DFT results

formula & symmetry & system & functional & remark & result & experimental value \\
\hline
C6H18SSi2 & C2/c & at 6 GPa & DSH & - & computed E$_g$^dir 7.784 eV & - \\
(211)-oriented YB$_4$ surface & P4/mbm & - & r²SCAN+rVV10 & - & work function 4.35 eV & YB4 (phase not stated): work function = 3.45 eV (1890 K, effective work function, approximate, thermionic emission) \\
amorphous Si$_{0.84}$B$_{0.16}$O$_{0.364}$N$_{1.037}$ & - & - & r²SCAN+rVV10 & a learned potential made the glass & harmonic heat capacity at 500 K 0.992 J/g·K; harmonic heat capacity at 600 K 1.07 J/g·K & - \\
Ba$_2$Mg$_{12}$Ge$_7$ & P$\bar{3}$ & - & r²SCAN & - & V$_{zz}$ at the Ba nucleus -5.73 ×10²¹ V/m²; η$_Q$(Ba) 0.00; Ba quadrupolar coupling constant C$_Q$ (absolute value) 32.7 MHz; position of the highest-frequency peak in the barium NQR spectrum 16.3 MHz & - \\